Zr$_{2}$IrCu (#26) by r²SCAN (remark: metallic, and in good metals electrons carry most of the heat) => ratio of bulk modulus to shear modulus 3.38, longitudinal elastic wave velocity (v$_{l}$) 4.63 km/s, speed of sound (transverse waves) 2.13 km/s, Debye sound velocity v$_{D}$ 2.40 km/s, T$_{Debye}$ 272 K, minimum lattice contribution to the thermal conductivity 0.72 W/m-K